* B3As2Sb (Imm2), uniaxially strained by +3% along [010], zero transverse strain: DFT (PBEsol) average nearest-neighbor distance 2.125 Å, min. B–1NN distance 2.106 Å, longest B–X distance (X = first-shell neighbor) 2.297 Å
* NaCaSiO3(OH) (P21), H vacancy, in the growth that favours it most: r²SCAN with HSE06 band edges formation energy E_f of the defect with charge +1 for a Fermi level at the top of the valence band 0.58 eV, formation energy E_f of the defect with charge 0 for a Fermi level at the top of the valence band 1.48 eV, formation energy E_f of the defect with charge -1 for a Fermi level at the top of the valence band 3.03 eV